According to hybrid DFT (HSE06), a vacancy on the Te sublattice in Te₂SO₇ (space group Pmn2₁) (remark: further charges may be stable; The perfect crystal gains by a distortion that a defect or a carrier set off in another calculation, so it is probably unstable at 0 K, and these numbers are for the undistorted form) has an E(4−/0) - E_VBM of 1.55 eV and an E_CBM - E(4−/0) of 2.90 eV.
At the hybrid DFT (HSE06) level, substitutional N on the O site in orthorhombic divanadium pentoxide (space group Pmmn) (crystallographic site 4e, x/a = 0.25, y/b = 0.1, z/c = 0.49) shows an E(2+/3+) - E_VBM of 1.27 eV and an E_CBM - E(2+/3+) of 2.10 eV.
According to r²SCAN+rVV10 with HSE06 band edges, substitutional Mg on the Sc site in ScAsS₃ (space group Pnma) has an E(1−/1+) - E_VBM of 0.43 eV and an E_CBM - E(1−/1+) of 1.16 eV.
According to DD-RSH-CAM, S vacancy in Ba2TiS4 (space group Pnma) (site 8d at 0.17 0.51 0.65) (remark: further charges may be stable; From another starting structure this defect rearranged the whole cell, so a lower form exists, its energies are upper limits, and its levels may be wrong) has an E(1+/2+) - E_VBM of 0.65 eV, an E_CBM - E(1+/2+) of 2.93 eV, an E(0/1+) - E_VBM of 3.20 eV and an E_CBM - E(0/1+) of 0.38 eV.
At the hybrid DFT (HSE06) level, substitutional Mo on the Zr site in ferroelectric orthorhombic zirconium(IV) oxide shows an E(1+/2+) - E_VBM of 2.30 eV, an E_CBM - E(1+/2+) of 3.20 eV, an E(0/1+) - E_VBM of 2.57 eV, an E_CBM - E(0/1+) of 2.93 eV, an E(1−/0) - E_VBM of 3.82 eV and an E_CBM - E(1−/0) of 1.68 eV.
According to hybrid DFT (HSE06), Bi on Tl's site in TlBiTe2 (space group R-3m) (remark: further charges may be stable) has an E(1+/2+) - E_VBM of 0.67 eV, an E_CBM - E(1+/2+) of 0.00 eV, an E(0/1+) - E_VBM of 0.67 eV and an E_CBM - E(0/1+) of 0.00 eV.
At the r²SCAN with HSE06 band edges level, interstitial H in YInF6 (space group Fm-3m) shows an E(1−/1+) - E_VBM of 5.87 eV and an E_CBM - E(1−/1+) of 2.42 eV.
According to PBE0, a defect pair of the O self-interstitial and the O self-interstitial in ordered Hf₀.₅Zr₀.₅O₂ (space group Pc) (ordered alloy) (remark: the host may rearrange around O_i–O_i(+4); O_i–O_i(+4) may not be converged) has an E(2+/4+) - E_VBM of 1.21 eV.
At the hybrid DFT (HSE06) level, substitutional F on the O site in benchrotrene (space group P2₁/m) (4f site at (0.43, 0.06, 0.28)) shows an E(0/1+) - E_VBM of 1.69 eV, an E_CBM - E(0/1+) of 2.48 eV, an E(1−/0) - E_VBM of 3.71 eV and an E_CBM - E(1−/0) of 0.47 eV.
According to hybrid DFT (HSE06), substitutional As on the Te site in rhombohedral diantimony tritelluride (space group R-3m) (Wyck. 6c, x/a = 0, y/b = 0, z/c = 0.21) has an E(1−/0) - E_VBM of 0.00 eV and an E_CBM - E(1−/0) of 0.45 eV.
According to hybrid DFT (HSE06), substitutional La on the Ca site in calcium scandium oxide (space group Cmcm) (remark: further charges may be stable) has an E(0/1+) - E_VBM of 4.46 eV and an E_CBM - E(0/1+) of 0.03 eV.
According to r²SCAN with HSE06 band edges, Li on Sr's site in Sr4AlNbO8 (space group P21/c) (site 4e at 0.21 0.22 0.55) (remark: further charges may be stable) has an E(1−/0) - E_VBM of 1.27 eV and an E_CBM - E(1−/0) of 3.33 eV.
At the DFT (r2SCAN) level, a defect pair of substitutional N on the O site and a Cu interstitial in α-aluminum(III) oxide (space group R-3c) (remark: the host may rearrange around N_O–Cu_i(-2)) shows an E(2−/0) - E_VBM of 6.79 eV.
According to r²SCAN with HSE06 band edges, an Ag interstitial in IGZO (space group R3m) has an E(2+/3+) - E_VBM of 0.41 eV, an E_CBM - E(2+/3+) of 2.60 eV, an E(1+/2+) - E_VBM of 0.90 eV, an E_CBM - E(1+/2+) of 2.11 eV and an E_CBM - E(0/1+) of 0.03 eV.
According to hybrid DFT (HSE06), a vacancy on the S sublattice in ordered CuGaTe₁.₅S₀.₅ (space group C2) has an E(1−/0) - E_VBM of 0.78 eV, an E_CBM - E(1−/0) of 0.70 eV, an E(2−/1−) - E_VBM of 1.03 eV and an E_CBM - E(2−/1−) of 0.45 eV.
According to DD-RSH-CAM, substitutional Pr on the Ba site in BaNiO₂ (space group Cmcm) (remark: 4f levels left out) has an E(0/1+) - E_VBM of 2.06 eV and an E_CBM - E(0/1+) of 2.50 eV.
At the hybrid DFT (HSE06) level, Na on Si's site in Si2ON2 (space group Cmc21) shows an E(3−/2−) - E_VBM of 3.03 eV and an E_CBM - E(3−/2−) of 3.56 eV.
According to hybrid DFT (HSE06), substitutional Mn on the Y site in Y₃ONS₂ (space group C2/m) (4i site at (0.39, 0, 0.06)) has an E(1+/2+) - E_VBM of 0.31 eV, an E_CBM - E(1+/2+) of 2.93 eV, an E(0/1+) - E_VBM of 0.62 eV, an E_CBM - E(0/1+) of 2.62 eV, an E(1−/0) - E_VBM of 1.46 eV and an E_CBM - E(1−/0) of 1.77 eV.
According to hybrid DFT (HSE06), a defect pair of a C antisite on the Si site and a N interstitial in 4H-carborundum (remark: the host may rearrange around C_Si–N_i(+3); C_Si–N_i(+2) can rearrange into a lower defect; the host may rearrange around C_Si–N_i(+2); C_Si–N_i can rearrange into a lower defect) has an E(2+/3+) - E_VBM of 0.35 eV and an E_CBM - E(2+/3+) of 2.79 eV.
According to r²SCAN with HSE06 band edges, substitutional N on the O site in wolframite indium orthotantalate (Wyckoff site 4g, x = 0.29, y = 0.4, z = 0.06) has an E(1−/0) - E_VBM of 2.25 eV and an E_CBM - E(1−/0) of 3.05 eV.
At the DD-RSH-CAM level, C on O's site in hexagonal La2O3 (space group P-3m1) (site 1a at 0 0 0) (remark: further charges may be stable) shows an E(2+/4+) - E_VBM of 3.37 eV, an E_CBM - E(2+/4+) of 2.95 eV, an E(0/2+) - E_VBM of 3.76 eV, an E_CBM - E(0/2+) of 2.57 eV, an E(1−/0) - E_VBM of 3.87 eV and an E_CBM - E(1−/0) of 2.46 eV.
At the DD-RSH-CAM level, a vacancy on the As sublattice in ordered GaAs₀.₇₅P₀.₂₅ (space group P-43m) (remark: further charges may be stable) shows an E(1+/3+) - E_VBM of 0.10 eV, an E_CBM - E(1+/3+) of 1.71 eV, an E(1−/1+) - E_VBM of 0.80 eV, an E_CBM - E(1−/1+) of 1.01 eV, an E(3−/1−) - E_VBM of 1.75 eV and an E_CBM - E(3−/1−) of 0.06 eV.
At the DD-RSH-CAM level, a vacancy on the Ca sublattice in Ca₃SbBO₃ (space group P6₃/mmc) (4f position, fractional coordinates 1/3, 2/3, 0.61) (remark: further charges may be stable) shows an E(2−/1−) - E_VBM of 1.05 eV and an E_CBM - E(2−/1−) of 2.39 eV.
At the hybrid DFT (HSE06) level, a defect pair of substitutional Si on the Ga site and a H interstitial in gallium monophosphide shows an E(0/2+) - E_VBM of 0.58 eV and an E_CBM - E(0/2+) of 1.66 eV.
At the hybrid DFT (HSE06) level, substitutional Ga on the Ge site in a-O-Ge (33.3 at.% Ge, balance O) (site-averaged) (remark: this method failed its lab check; a learned potential made the glass) shows an E(1−/0) - E_VBM of 1.65 eV and an E_CBM - E(1−/0) of 3.58 eV.
At the r²SCAN with HSE06 band edges level, a vacancy on the Ba sublattice in yavapaiite-type BaGe(PO₄)₂ (space group C2/m) shows an E(2−/1−) - E_VBM of 1.87 eV and an E_CBM - E(2−/1−) of 4.67 eV.
At the r²SCAN with HSE06 band edges level, the Se self-interstitial in olivine-type Mg₂GeSe₄ (remark: further charges may be stable) shows an E(1+/2+) - E_VBM of 0.48 eV, an E_CBM - E(1+/2+) of 1.94 eV, an E(0/1+) - E_VBM of 0.57 eV, an E_CBM - E(0/1+) of 1.86 eV, an E(2−/0) - E_VBM of 2.35 eV and an E_CBM - E(2−/0) of 0.08 eV.
At the DD-RSH-CAM level, substitutional La on the Y site in diyttrium tricarbonate (space group I2₁3) shows an E(2−/0) - E_VBM of 8.95 eV, an E_CBM - E(2−/0) of 1.50 eV, an E(3−/2−) - E_VBM of 9.13 eV, an E_CBM - E(3−/2−) of 1.32 eV, an E(4−/3−) - E_VBM of 10.06 eV and an E_CBM - E(4−/3−) of 0.39 eV.
According to hybrid DFT (HSE06), a Mg antisite on the Sb site in wurtzite-derived Mg₂SbN₃ (space group Cmc2₁) has an E(1−/0) - E_VBM of 1.92 eV, an E_CBM - E(1−/0) of 0.78 eV, an E(2−/1−) - E_VBM of 1.98 eV and an E_CBM - E(2−/1−) of 0.72 eV.
At the hybrid DFT (HSE06) level, a defect pair of substitutional In on the Ga site and a vacancy on the Ga sublattice in gallium mononitride (remark: In_Ga–v_Ga can rearrange into a lower defect) shows an E(1−/0) - E_VBM of 1.36 eV, an E_CBM - E(1−/0) of 1.83 eV, an E(2−/1−) - E_VBM of 1.85 eV, an E_CBM - E(2−/1−) of 1.35 eV, an E(3−/2−) - E_VBM of 2.24 eV and an E_CBM - E(3−/2−) of 0.96 eV.
At the DD-RSH-CAM level, O vacancy in CaTe2O5 (space group P21/c) (site 4e at 0.48 0.61 0.09) (remark: further charges may be stable) shows an E(0/2+) - E_VBM of 3.24 eV and an E_CBM - E(0/2+) of 2.95 eV.
At the r²SCAN with HSE06 band edges level, substitutional Sb on the Ge site in Ge(SeO₃)₂ (space group P2₁/c) shows an E(1−/1+) - E_VBM of 3.90 eV and an E_CBM - E(1−/1+) of 1.93 eV.